Calculated properties

With r²SCAN+U, we obtain for a (0001)-oriented trigonal MnInGaF$_{6}$ surface (space group No. 149) (terminated by a half layer of In over 3 F) a surface energy σ of 0.09 J/m².

With r²SCAN, we obtain for the (40-1) surface of NiTi2S4 (space group C2/m) (ending in S over Ti) a surface energy σ of 0.50 J/m².

With r²SCAN, we obtain for the (110) surface of ScCu2 (space group I4/mmm) (ending in ScCu2 over ScCu2) a surface energy σ of 1.41 J/m².

Calculations on the (10-11) surface of NdPtIn (space group P-62m) with r²SCAN yield a surface energy σ of 1.20 J/m².

With r²SCAN, we obtain for a (21$\bar{1}$)-oriented monoclinic Zn$_{3}$Al$_{2}$S$_{6}$ surface (space group No. 5) a surface energy σ of 0.65 J/m².

Calculations on a (111)-oriented cubic Zr$_{3}$WN$_{6}$ surface (space group No. 206) with r²SCAN yield a surface energy σ of 1.19 J/m².

With r²SCAN, we obtain for a (105)-oriented ThCr2Si2-type ScCo$_{2}$Si$_{2}$ surface (treated as non-magnetic) a surface energy σ of 2.08 J/m².

Calculations on a (311)-oriented tetragonal Ti$_{2}$RuIr surface (space group No. 123) with r²SCAN yield a surface energy σ of 2.43 J/m².

With r²SCAN, we obtain for a (11$\bar{2}$1)-oriented hexagonal Sc$_{2}$WB$_{6}$ surface (space group No. 191) a surface energy σ of 2.63 J/m².

With r²SCAN, we obtain for the (100) surface of ZrTa3C4 (space group I4/mmm) (ending in ZrTa3C4 over ZrTa3C4) a surface energy σ of 1.70 J/m².

With HSE06, we obtain for the (110) surface of LaScAl2 (space group P4/mmm) (7.5 Å film) (remark: doubtful: it includes the strain energy of another functional's geometry) a surface energy σ of 1.11 J/m².

With r²SCAN, we obtain for a (111)-oriented tetragonal LiCa$_{2}$NiN$_{2}$ surface (space group No. 136) a surface energy σ of 1.06 J/m².

Calculations on a (102)-oriented orthorhombic C$_{8}$N$_{2}$F$_{4}$ surface (space group No. 19) with r²SCAN+rVV10 (remark: perhaps lowered by a distortion) yield a surface energy σ of 0.18 J/m².

Calculations on a (21$\bar{3}$0)-oriented wurtzite manganese monoxide surface with r²SCAN+U yield a surface energy σ of 1.12 J/m².

With r²SCAN+rVV10, we obtain for a (110)-oriented tetragonal Zr$_{4}$CoGa surface (space group No. 124) (9.2 Å thick layer) (remark: doubtful: it includes the strain energy of another functional's geometry) a surface energy σ of 1.98 J/m².

Calculations on a (110)-oriented tetragonal MgHgZn$_{2}$Se$_{4}$ surface (space group No. 82) with r²SCAN+rVV10 yield a surface energy σ of 0.84 J/m².

Calculations on the (102) surface of Ti4CoN2 (space group C2/m) with r²SCAN+rVV10 yield a surface energy σ of 1.88 J/m².

With r²SCAN, we obtain for the (11-28) surface of CaYCuAs2 (space group P63mc) a surface energy σ of 1.09 J/m².

Calculations on the (010) surface of Mg15AlTe8Se8 (space group Cm) with r²SCAN yield a surface energy σ of 0.39 J/m².

With r²SCAN+rVV10, we obtain for a (0001)-oriented rhombohedral SrHfSb$_{2}$ surface (space group No. 166) (terminated by a half layer of Sr over Sb) a surface energy σ of 1.15 J/m².

Calculations on a (001)-oriented tetragonal Ag$_{2}$MgSiS$_{4}$ surface (space group No. 121) with r²SCAN yield a surface energy σ of 0.40 J/m².

Calculations on a (21$\bar{3}$1)-oriented hexagonal Ta$_{5}$Nb$_{2}$ surface (space group No. 191) with r²SCAN yield a surface energy σ of 2.44 J/m².

Calculations on the (001) surface of cubic TiAs (titanium monoarsenide) (space group No. 198) (12.5 Å thick layer) with LDA (remark: doubtful: it includes the strain energy of another functional's geometry) yield a surface energy σ of 1.51 J/m².

Calculations on a (110)-oriented tetragonal PtNi$_{5}$ surface (space group No. 123) (5.5 Å thick layer) with r²SCAN+rVV10 (remark: doubtful: it includes the strain energy of another functional's geometry) yield a surface energy σ of 2.68 J/m².